Cu₂ZnGeSe₂S₂ [Pmn2₁, #31], negative charge carriers (e⁻) by r²SCAN with spin–orbit coupling (remark: The undoped crystal's own electrons and holes change the coefficient by 10 μV/K or more up to 10¹⁸ per cm³ at 900 K, and the second set's often at heavier doping and lower temperature too. Those values hang on the gap, and on giving electrons and holes the same relaxation time. r2SCAN usually makes a gap too narrow. HSE06 gives these bands a gap of 1.45 eV) => Seebeck coefficient (1e+18 cm⁻³ doping, 900 K) -346 μV/K, Seebeck coefficient (1e+19 cm⁻³ doping, 900 K) -284 μV/K, Seebeck coefficient (1e+20 cm⁻³ doping, 900 K) -172 μV/K, Seebeck coefficient (1e+21 cm⁻³ doping, 900 K) -94 μV/K
chalcopyrite MgSnAs₂, positive charge carriers (holes) by HSE06 with spin–orbit coupling => Seebeck coefficient (1e+18 cm⁻³ doping, 900 K) 656 μV/K, Seebeck coefficient (1e+19 cm⁻³ doping, 900 K) 459 μV/K, Seebeck coefficient (1e+20 cm⁻³ doping, 900 K) 271 μV/K, Seebeck coefficient (1e+21 cm⁻³ doping, 900 K) 120 μV/K
Sr₄Zr₃O₁₀ [I4/mmm, #139], negative charge carriers (e⁻) by r²SCAN with spin–orbit coupling => Seebeck coefficient (1e+18 cm⁻³ doping, 900 K) -611 μV/K, Seebeck coefficient (1e+19 cm⁻³ doping, 900 K) -413 μV/K, Seebeck coefficient (1e+20 cm⁻³ doping, 900 K) -221 μV/K, Seebeck coefficient (1e+21 cm⁻³ doping, 900 K) -91 μV/K
CuAlTeS [Cc, #9], positive charge carriers (holes) by HSE06 with spin–orbit coupling => Seebeck coefficient (1e+18 cm⁻³ doping, 900 K) 703 μV/K, Seebeck coefficient (1e+19 cm⁻³ doping, 900 K) 506 μV/K, Seebeck coefficient (1e+20 cm⁻³ doping, 900 K) 319 μV/K, Seebeck coefficient (1e+21 cm⁻³ doping, 900 K) 168 μV/K